First-principles data

| formula | symmetry | theory | remark | result |
|---|---|---|---|---|
| BaLi4Y4 | I4/mmm | hybrid DFT (HSE06) | - | cell volume (Z = 2) 565.9 Å³; volume per atom 31.44 Å³ |
| K3F2Br | Immm | SevenNet-0 (machine-learned potential) | - | cell volume 318.5 Å³; number of formula units Z 2 |
| Ca4Mn3SbO12 | P-1 | r²SCAN+U | - | cell volume 219.6 Å³; number of atoms in the cell 20 |
| TiNbF6 | Fm-3m | DFT-PBEsol | doubtful | cell volume 507.3 Å³; number of formula units Z 4; volume per atom 15.85 Å³ |
| ZrGe2 | P6222 | DFT (r2SCAN) | - | cell volume (Z = 3) 163.0 Å³; volume per atom 18.11 Å³ |
| HfSe2 | P63/mmc | optB88-vdW | - | cell volume 153.0 Å³; number of atoms in the cell 6 |
| TaNb2Te5 | C2/m | rev-vdW-DF2 | - | cell volume (32 atoms) 817.3 Å³ |
| Ba6RhSb2 | P-62m | r²SCAN+rVV10 | - | cell volume 345.3 Å³; number of formula units Z 1 |
| Sc2MgPd2 | P4/mbm | DFT (r2SCAN) | - | cell volume 191.4 Å³; number of atoms in the cell 10 |
| HfCl2 | P63/mmc | r²SCAN+rVV10 | - | cell volume 124.3 Å³; number of atoms in the cell 6; volume per atom 20.72 Å³ |
| ordered W0.75Mo0.25 | P2/m | DFT-PBE | - | cell volume 64.12 Å³; number of atoms in the cell 4 |
| V2CrS6 | C2/m | rVV10 | - | cell volume (18 atoms) 324.4 Å³ |